{"compound": "Ag3Ba6Pd", "space_group": "P21/c, No. 14", "method": "r2SCAN", "formation energy [eV per atom]": -0.3}
{"compound": "Nb5Pt4Ru", "space_group": "P4/mmm, No. 123", "method": "r2SCAN", "remark": "metallic, and in good metals electrons carry most of the heat", "K/G": 2.44, "P-wave velocity VP [km s⁻¹]": 5.22, "transverse acoustic velocity [km s⁻¹]": 2.68, "vm [km s⁻¹]": 3.01, "Debye temp. [K]": 355, "minimum lattice thermal conductivity [W/(m K)]": 0.92}
{"compound": "AlBa2O5Y", "space_group": "P21/c, No. 14", "method": "r2SCAN", "ρ_calc [g/cc]": 5.40, "energy relative to competing phases [meV/atom]": -8, "E_coh [eV per atom]": 6.23}
{"compound": "Sc5Ag4Zn", "space_group": "P4/mmm", "system": "-3% uniaxial strain along [110]", "method": "PBEsol", "mean atomic volume [Å³ per atom]": 19}